## AgKH₂ in R3m, no. 160
DFT (LDA) results
remark: without LO-TO splitting
top zone-centre optical mode: 1078 1/cm

## hexagonal Ta₄AlC₃ (0001)/hexagonal AlN (112̄0), lattice match 3
r2SCAN+rVV10 results
remark: this method failed a lab check: work of separation
ideal work of separation: 2.49 J/m2

## cubic HfN (100)/B₂₇-TiB (210)
r2SCAN+rVV10 results
ideal work of separation: 3.92 J/m2
minimum interfacial distance: 2.30 Å
contact potential: -1.92 eV

## SrNi2Sn2O7 in I4/mmm
r2SCAN+U results
bulk modulus K: 168 GPa